{"compound": "O1-NiO2", "space_group": "P-3m1", "method": "r²SCAN+rVV10", "cell volume V [Å³]": 28.83, "number of formula units Z": 1}
{"compound": "tetragonal MoCo2Cu", "space_group": "#139", "method": "hybrid DFT (HSE06)", "unit cell volume [Å³]": 91.92, "number of atoms in the cell": 8}
{"compound": "monoclinic MgZnO2", "space_group": "#6", "method": "PET-MAD-S 1.6 (machine-learned potential)", "cell volume V (16 atoms) [Å³]": 188.8}
{"compound": "B20 PtAl", "method": "DFT (PBEsol)", "volume of the conventional unit cell [Å³]": 115.4, "number of formula units Z": 4}